Simulation summary

Ag2InSbS4 [Pmn21]
functional: r2SCAN+rVV10
Ag 4d PDOS per atom integrated over occupied states: 9.8
silver 4d band centre (filled states only, valence band top at zero): -2.95 eV
In 5s PDOS per atom integrated over occupied states: 1.0
indium 5s band centre (filled states only, valence band top at zero): -6.71 eV
In 5p PDOS per atom integrated over occupied states: 1.6
Sb 5s PDOS per atom integrated over occupied states: 1.8

cubic CaCu$_3$O$_{12}$Rh$_4$ [Im$\bar{3}$]
functional: r2SCAN meta-GGA
mean-field transition temperature T$_{MF}$: 63 K
Curie–Weiss temperature: 63 K
spin-wave bandwidth: 215 meV

rhodium silicide (110) grown on molybdenum trioxide (100)
functional: r2SCAN+rVV10
minimum distance across the interface d$_{min}$: 1.59 Å
interfacial dipole: -1.46 eV

wurtzstannite Cu$_2$GeS$_4$Zn, Sb$_\text{Ge}$, at the defect's most favorable μ limit
functional: r2SCAN with HSE06 band edges
formation energy ΔE$_f$ with the Fermi level at the center of the bandgap: 1.60 eV

tetragonal B$_2$CoFe$_2$ [P4/mbm]
functional: r2SCAN + SOC
magnetization due to electron spin: 1.67 T

tetragonal AuCa$_2$Ga$_4$Pt$_3$ [P$\bar{4}$m2]
functional: r2SCAN meta-GGA
Fermi-level DOS projected onto Ca 3d orbitals (per eV per Ca atom): 0.42
Fermi-level DOS projected onto Pt 5d orbitals (per eV per Pt atom): 0.30
Fermi-level DOS projected onto Au 5d orbitals (per eV per Au atom): 0.12
Fermi-level DOS projected onto Ga 4s orbitals (per eV per Ga atom): 0.077
Fermi-level DOS projected onto Ga 4p orbitals (per eV per Ga atom): 0.51

monoclinic Cs$_2$O$_8$Pa$_3$ [C2/m]
functional: r2SCAN meta-GGA
distance between the nearest protactinium and oxygen atoms: 2.17 Å
distance between the nearest cesium and oxygen atoms: 2.98 Å

monoclinic ClI [P2$_1$/c]
functional: HSE06 hybrid DFT
theoretical minimum direct energy gap: 2.46 eV
theoretical SOC-corrected band gap: 2.20 eV
theoretical min. direct gap (incl. SOC): 2.37 eV

triclinic Ca$_2$LaSr$_6$ [P$\bar{1}$]
functional: r2SCAN meta-GGA
μ_0M_s: 0.006 T
spin polarization P at the Fermi energy: 38 %

cubic antiperovskite AuK$_3$O
functional: DFT (PBEsol)
lowest ω$_{opt}$(Γ) (< 0 if imaginary): 45.58 cm^-1

orthorhombic H$_7$IN$_2$ [Pbcn]
functional: r2SCAN+rVV10
heat of formation: -0.4 eV atom⁻¹

trigonal Ge$_3$N$_4$ [P31c]
functional: HSE06 hybrid DFT
theoretical minimum direct energy gap: 3.85 eV
theoretical SOC-corrected band gap: 3.80 eV